{"compound": "hexagonal Y2Ni3Cu", "space_group": "P6_3/mmc", "method": "r2SCAN", "modulus of rigidity [GPa]": 45.7, "modulus of elasticity in tension [GPa]": 121, "Poisson coefficient": 0.33, "mass per unit volume [g/cc]": 7.46, "incompressibility K [GPa]": 118, "universal anisotropy": 0.19}
{"compound": "monoclinic Ca2Zn3Al", "space_group": "Cm", "method": "r2SCAN", "modulus of rigidity [GPa]": 33.2, "modulus of elasticity in tension [GPa]": 82.0, "Poisson coefficient": 0.23, "mass per unit volume [g/cc]": 3.97, "incompressibility K [GPa]": 50.9, "universal anisotropy": 0.39}
{"compound": "monoclinic Y5Sc4GaGe3", "space_group": "Cm", "method": "r2SCAN", "modulus of rigidity [GPa]": 39, "modulus of elasticity in tension [GPa]": 99}
{"compound": "cubic ScNb3C4", "space_group": "Pm-3m", "method": "r2SCAN", "modulus of rigidity [GPa]": 206, "modulus of elasticity in tension [GPa]": 497}
{"compound": "trigonal Pt2ZnAl2", "space_group": "P-3m1", "method": "r2SCAN", "modulus of rigidity [GPa]": 63.3, "modulus of elasticity in tension [GPa]": 168, "Poisson coefficient": 0.33, "mass per unit volume [g/cc]": 10.6, "incompressibility K [GPa]": 160, "universal anisotropy": 0.43}
{"compound": "tetragonal HfZr2Zn", "space_group": "P4/mmm", "method": "r2SCAN", "modulus of rigidity [GPa]": 43.6, "modulus of elasticity in tension [GPa]": 115, "Poisson coefficient": 0.31, "mass per unit volume [g/cc]": 8.51, "incompressibility K [GPa]": 103, "universal anisotropy": 2.1}
{"compound": "HfTi4Fe5", "space_group": "P4/mmm", "method": "r2SCAN", "modulus of rigidity [GPa]": 111, "modulus of elasticity in tension [GPa]": 281, "Poisson coefficient": 0.26, "mass per unit volume [g/cc]": 8.17, "incompressibility K [GPa]": 199, "universal anisotropy": 0.41}
{"compound": "Mg2Si", "space_group": "Pnma", "method": "r2SCAN", "modulus of rigidity [GPa]": 31.6, "modulus of elasticity in tension [GPa]": 80.7, "Poisson coefficient": 0.28, "mass per unit volume [g/cc]": 2.17, "incompressibility K [GPa]": 59.6, "universal anisotropy": 1.1, "measured": "Mg2Si (Fm-3m): shear modulus 47.6 GPa (Voigt average from measured stiffnesses), Poisson's ratio 0.18, density 1.94 g/cm³ (300 K), bulk modulus 55 GPa (Voigt average from measured stiffnesses); Mg2Si (antifluorite, Fm-3m): Young's modulus 120 GPa"}
{"compound": "hexagonal Zr5ZnSn3", "space_group": "P6_3/mcm", "method": "r2SCAN", "modulus of rigidity [GPa]": 74.3, "modulus of elasticity in tension [GPa]": 183, "Poisson coefficient": 0.23, "mass per unit volume [g/cc]": 7.60, "incompressibility K [GPa]": 115, "universal anisotropy": 0.04}
{"compound": "cubic Laves phase ScIr2", "method": "r2SCAN", "modulus of rigidity [GPa]": 107, "modulus of elasticity in tension [GPa]": 279, "Poisson coefficient": 0.30, "mass per unit volume [g/cc]": 14.3, "incompressibility K [GPa]": 236, "universal anisotropy": 0.32}
{"compound": "tetragonal MgPd2Al", "space_group": "I4/mmm", "method": "r2SCAN", "modulus of rigidity [GPa]": 45, "modulus of elasticity in tension [GPa]": 121}
{"compound": "Y2AsP", "space_group": "P4/mmm", "method": "r2SCAN", "modulus of rigidity [GPa]": 60.7, "modulus of elasticity in tension [GPa]": 147, "Poisson coefficient": 0.21, "mass per unit volume [g/cc]": 4.94, "incompressibility K [GPa]": 85.5, "universal anisotropy": 0.38}
{"compound": "Cu2ZnSiTeS3", "space_group": "P1", "method": "r²SCAN+rVV10", "modulus of rigidity [GPa]": 34, "modulus of elasticity in tension [GPa]": 90}
{"compound": "triclinic C8H6ClN3O", "space_group": "P-1", "method": "r²SCAN+rVV10", "modulus of rigidity [GPa]": 5.7, "modulus of elasticity in tension [GPa]": 15.2, "Poisson coefficient": 0.33, "mass per unit volume [g/cc]": 1.68, "incompressibility K [GPa]": 13.6, "universal anisotropy": 6.1}
{"compound": "tetragonal NbV2Ga4", "space_group": "I4/mmm", "method": "r2SCAN", "modulus of rigidity [GPa]": 95.7, "modulus of elasticity in tension [GPa]": 233, "Poisson coefficient": 0.22, "mass per unit volume [g/cc]": 7.50, "incompressibility K [GPa]": 137, "universal anisotropy": 0.31}
{"compound": "hexagonal BaLa2Au6", "space_group": "P6/mmm", "method": "r2SCAN", "modulus of rigidity [GPa]": 15.2, "modulus of elasticity in tension [GPa]": 42.5, "Poisson coefficient": 0.40, "mass per unit volume [g/cc]": 11.6, "incompressibility K [GPa]": 65.6, "universal anisotropy": 1.6}
{"compound": "C20H20Cl2CoN4O10", "space_group": "P-1", "method": "r²SCAN+rVV10", "modulus of rigidity [GPa]": 7.9, "modulus of elasticity in tension [GPa]": 21.0, "Poisson coefficient": 0.33, "mass per unit volume [g/cc]": 1.79, "incompressibility K [GPa]": 14.5, "universal anisotropy": 9.0}
{"compound": "orthorhombic Nd3AuO", "space_group": "Cmcm", "method": "r2SCAN", "modulus of rigidity [GPa]": 32, "modulus of elasticity in tension [GPa]": 83}
{"compound": "TiSeS", "space_group": "P-3m1", "method": "r²SCAN+rVV10", "modulus of rigidity [GPa]": 26, "modulus of elasticity in tension [GPa]": 64}
{"compound": "CH3O3PSn", "space_group": "P21/c", "method": "r²SCAN+rVV10", "modulus of rigidity [GPa]": 11.9, "modulus of elasticity in tension [GPa]": 29.3, "Poisson coefficient": 0.23, "mass per unit volume [g/cc]": 3.19, "incompressibility K [GPa]": 16.6, "universal anisotropy": 1.6}
{"compound": "Ba3Zr2O6", "space_group": "I4/mmm", "method": "r2SCAN", "modulus of rigidity [GPa]": 60.8, "modulus of elasticity in tension [GPa]": 152, "Poisson coefficient": 0.25, "mass per unit volume [g/cc]": 5.96, "incompressibility K [GPa]": 94.0, "universal anisotropy": 0.50}
{"compound": "LaSi", "space_group": "Cmcm", "method": "r2SCAN", "modulus of rigidity [GPa]": 45, "modulus of elasticity in tension [GPa]": 110}
{"compound": "triclinic MgCrSF5", "space_group": "P-1", "method": "r²SCAN+U", "modulus of rigidity [GPa]": 33.8, "modulus of elasticity in tension [GPa]": 83.5, "Poisson coefficient": 0.24, "mass per unit volume [g/cc]": 3.11, "incompressibility K [GPa]": 50.9, "universal anisotropy": 0.84}
{"compound": "monoclinic PbCdOCl2", "space_group": "P2_1/c", "method": "r2SCAN", "modulus of rigidity [GPa]": 13.4, "modulus of elasticity in tension [GPa]": 35.1, "Poisson coefficient": 0.31, "mass per unit volume [g/cc]": 5.88, "incompressibility K [GPa]": 29.8, "universal anisotropy": 0.55}
{"compound": "tetragonal LaV2Si2C", "space_group": "P4/mmm", "method": "r2SCAN", "modulus of rigidity [GPa]": 109, "modulus of elasticity in tension [GPa]": 261, "Poisson coefficient": 0.20, "mass per unit volume [g/cc]": 5.48, "incompressibility K [GPa]": 143, "universal anisotropy": 0.02}
{"compound": "orthorhombic ScMgZnSn", "space_group": "Pmmm", "method": "r2SCAN", "modulus of rigidity [GPa]": 50.6, "modulus of elasticity in tension [GPa]": 122, "Poisson coefficient": 0.21, "mass per unit volume [g/cc]": 5.30, "incompressibility K [GPa]": 68.3, "universal anisotropy": 0.19}
{"compound": "trigonal LiTi3Te6", "space_group": "P-31m", "method": "LDA", "modulus of rigidity [GPa]": 26, "modulus of elasticity in tension [GPa]": 63}
{"compound": "tetragonal Ni4Pd", "space_group": "I4/m", "method": "r²SCAN+rVV10", "modulus of rigidity [GPa]": 89, "modulus of elasticity in tension [GPa]": 236}
{"compound": "orthorhombic KGdHfO4", "space_group": "Pnma", "method": "r2SCAN", "modulus of rigidity [GPa]": 60, "modulus of elasticity in tension [GPa]": 151}
{"compound": "Ti8Co3Ag", "space_group": "P4/mmm", "method": "r2SCAN", "modulus of rigidity [GPa]": 71.5, "modulus of elasticity in tension [GPa]": 182, "Poisson coefficient": 0.27, "mass per unit volume [g/cc]": 6.12, "incompressibility K [GPa]": 133, "universal anisotropy": 0.34}
{"compound": "CaSnSe2", "space_group": "P4/mmm", "method": "r²SCAN+rVV10", "modulus of rigidity [GPa]": 31, "modulus of elasticity in tension [GPa]": 79}
{"compound": "triclinic Li8NbO6", "space_group": "P-1", "method": "r2SCAN", "modulus of rigidity [GPa]": 67.0, "modulus of elasticity in tension [GPa]": 166, "Poisson coefficient": 0.24, "mass per unit volume [g/cc]": 3.13, "incompressibility K [GPa]": 105, "universal anisotropy": 0.47}